Simulation summary

PET-OMAD-S (machine-learned potential) predicts that Mo2ZnC in R3m has a unit cell volume (hexagonal axes) of 155.3 Å³ and a number of formula units Z of 3.
r2SCAN+rVV10 gives Mg4CdTe5 in I-4 a unit cell volume of 672.2 Å³ and a number of formula units Z of 2.
DFT-PBE predicts that In4GaBAl2Sb8 in Cm has a unit cell volume (Z = 2) of 1010 Å³.
CHGNet 0.3.0+D3(BJ) (machine-learned potential) predicts that Ta2Mo2O11 in R-3m has a unit cell volume (hexagonal axes, Z = 3) of 709.5 Å³.
r2SCAN+U predicts that K2Ni2F9 in P3m1 has a unit cell volume (Z = 1) of 183.3 Å³.
DFT-PBE predicts that face-centered cubic Ag has a unit cell volume (4 atoms) of 71.15 Å³ and a volume per atom of 17.79 Å³.
DFT-PBEsol gives AlO in I4/mmm a unit cell volume (8 atoms) of 102.8 Å³ and a volume per atom of 12.85 Å³.
DFT (LDA) gives BaAlSiH in Cm a unit cell volume (Z = 2) of 158.6 Å³.
DFT-PBEsol gives LaYO3 in P63/mmc a unit cell volume of 163.2 Å³ and a number of atoms in the cell of 10.
DFT (LDA) predicts that AgYS2 in R3m has a unit cell volume (hexagonal axes, Z = 3) of 263.2 Å³.
B3LYP predicts that defect chalcopyrite ZnIn2Te4 has a unit cell volume of 516.5 Å³ and a number of formula units Z of 2.
DFT (LDA) gives ScIn2Bi2As in P-6m2 a unit cell volume (6 atoms) of 201.9 Å³.